According to DFT-r2SCAN, YCo2In (Pmma) has a unit cell volume of 145.2 Å³, a number of atoms in the cell of 8 and a volume per atom of 18.15 Å³.
According to optB88-vdW, rock-salt calcium selenide has a unit cell volume of 208.2 Å³, a number of formula units Z of 4 and a volume per atom of 26.03 Å³.
According to DFT-r2SCAN, Ta₂HfO₆ (P4₂/mnm) has a unit cell volume (18 atoms) of 216.9 Å³.
At the PBE+U level, Na2Li2MnO4 (Cmcm) shows a unit cell volume of 453.6 Å³ and a number of atoms in the cell of 36.
According to PET-OMat-S (machine-learned potential), MgCd2ZnTe4 (Amm2) has a unit cell volume of 545.9 Å³ and a number of formula units Z of 2.
According to GAM, SiC (silicon carbide) (P4₂/mnm) has a unit cell volume of 85.12 Å³ and a number of formula units Z of 4.
At the DFT-r2SCAN level, Hf2NbPd15Si3 (Cmmm) shows a unit cell volume of 649.3 Å³, a number of atoms in the cell of 42 and a volume per atom of 15.46 Å³.
According to r2SCAN+D4, La2CCl2 (P-3m1) has a unit cell volume (5 atoms) of 131.8 Å³.
At the MS-B86bl level, ScGdO₂ (R3̄m) shows a unit cell volume (hexagonal axes, 12 atoms) of 212.0 Å³.
According to PET-OMat-S (machine-learned potential), WHfN₂ (P6̄) has a unit cell volume of 140.3 Å³ and a number of formula units Z of 3.
According to DFT-PBEsol, α-aluminum oxide (R3̄c) has a unit cell volume (hexagonal axes) of 256.9 Å³ and a number of formula units Z of 6.
According to r2SCAN+rVV10, PbAt₂ (R3̄m) has a unit cell volume (hexagonal axes, Z = 3) of 402.8 Å³ and a volume per atom of 44.76 Å³.
According to PET-OMat-S (machine-learned potential), Sn₂Zn₃Se₂Te₃ (C2/m) has a unit cell volume (Z = 2) of 526.6 Å³ and a volume per atom of 26.33 Å³.
At the DFT-r2SCAN level, CoUSrBaO₆ (F4̄3m) shows a unit cell volume of 565.5 Å³, a number of formula units Z of 4 and a volume per atom of 14.14 Å³.
At the DFT-PBEsol level, MgLa2MnO6 (R-3) shows a unit cell volume (hexagonal axes, 30 atoms) of 343.4 Å³.
At the SevenNet-0 (machine-learned potential) level, BiSm₂O₂ (I4/mmm) shows a unit cell volume (Z = 2) of 219.9 Å³.
At the r2SCAN+rVV10 level, Ga₈O₁₁F₂ (C2/m) shows a unit cell volume (Z = 4) of 892.1 Å³ and a volume per atom of 10.62 Å³.
According to r2SCAN+D3, mullite-type Mn₂BiO₅ has a unit cell volume (Z = 4) of 366.1 Å³.
At the optB86b-vdW level, ZnMgLi₂Rb₂Se₄ (C222) shows a unit cell volume of 498.7 Å³, a number of formula units Z of 2 and a volume per atom of 24.94 Å³.
At the MS1 level, UPt4Cd (F-43m) (remark: not the ground state) shows a unit cell volume (Z = 4) of 418.7 Å³.
At the PBE+D3 level, rock-salt RbI (Fm-3m) shows a unit cell volume (8 atoms) of 416.4 Å³.
At the r2SCAN+rVV10 level, PdBeF₆ (P1̄) shows a unit cell volume (16 atoms) of 179.4 Å³.
At the DFT-PBEsol level, Mg2SnSSe2 (I4mm) shows a unit cell volume (12 atoms) of 262.1 Å³.
At the mBEEF level, Hg₂PdZr (P4/mmm) shows a unit cell volume (Z = 1) of 78.03 Å³.
At the DFT-PBEsol level, HfZrCrN3 (P3m1) (remark: not the ground state) shows a unit cell volume of 62.82 Å³ and a number of atoms in the cell of 6.
According to PET-OMAD-S (machine-learned potential), wulfenite (PbMoO4) (I41/a) has a unit cell volume (24 atoms) of 353.5 Å³ and a volume per atom of 14.73 Å³.
At the DFT-r2SCAN level, ZnAg₃Sr₄ (Pmm2) shows a unit cell volume of 253.1 Å³ and a number of formula units Z of 1.
According to DFT-r2SCAN, MoCoSrN₃ (P2₁) has a unit cell volume of 168.5 Å³ and a number of atoms in the cell of 12.
According to DFT-PBEsol, FeB-type zirconium monosilicide has a unit cell volume (8 atoms) of 138.5 Å³.
At the DFT-r2SCAN level, AlIn₂SbAs₂ (P3̄m1) shows a unit cell volume (Z = 1) of 138.2 Å³.
At the DFT-r2SCAN level, GdVB₂O₆ (R3̄) shows a unit cell volume (hexagonal axes) of 317.7 Å³ and a number of atoms in the cell of 30.
At the DFT-r2SCAN level, HfMg₄N₄ (Pnnm) shows a unit cell volume (36 atoms) of 471.2 Å³.